First-principles data

## RbLa2NbO6 in C2/m, no. 12
r2SCAN results
rms displacement along one axis at 298 K (Rb): 0.103 Å
rms displacement along one axis at 298 K (La): 0.072 Å
rms displacement along one axis at 298 K (Nb): 0.066 Å
rms displacement along one axis at 298 K (O): 0.091 Å

## CuCrHfS4 in Cm
r2SCAN results
rms displacement along one axis at 298 K (Cu): 0.121 Å
rms displacement along one axis at 298 K (Cr): 0.079 Å
rms displacement along one axis at 298 K (Hf): 0.090 Å
rms displacement along one axis at 298 K (S): 0.085 Å

## Al2S3 in R-3c, no. 167
r2SCAN results
rms displacement along one axis at 298 K (Al): 0.081 Å
rms displacement along one axis at 298 K (S): 0.073 Å

## Sr2AlO3F in P4/nmm, no. 129
r2SCAN results
rms displacement along one axis at 298 K (Sr): 0.071 Å
rms displacement along one axis at 298 K (Al): 0.063 Å
rms displacement along one axis at 298 K (O): 0.076 Å
rms displacement along one axis at 298 K (F): 0.115 Å